trigonal MgCd2ZnSe4 in P3m1, No. 156 | DFT-PBEsol | conventional cell volume 209.2 Å³ | number of formula units Z 1
tetragonal KHg4Bi3 in P4/mmm, No. 123 | PET-OMat-S (machine-learned potential) | conventional cell volume 273.0 Å³ | number of formula units Z 1
monoclinic GdAgSeS in P2_1, No. 4 | DFT-r2SCAN | conventional cell volume 190.4 Å³ | number of formula units Z 2
monoclinic CdHg3SeTe3 in Cm, No. 8 | DFT-PBE | conventional cell volume 562.4 Å³ | number of atoms in the cell 16
rhombohedral ZrNbBSi in R3m, No. 160 | PET-OMat-S (machine-learned potential) | conventional cell volume (hexagonal axes, Z = 3) 188.7 Å³
tetragonal Nb2MnFeIr2Al2 in P-4m2, No. 115 | DFT (LDA) | conventional cell volume 108.8 Å³ | number of atoms in the cell 8 | volume per atom 13.60 Å³
cubic BaMg24Zn7S32 in P-43m, No. 215 | r²SCANh | conventional cell volume (Z = 1) 1433 Å³
rhombohedral Cd2Zn3S2Se3 in R3m, No. 160 | r²SCAN50 | conventional cell volume (hexagonal axes) 705.9 Å³ | number of atoms in the cell 30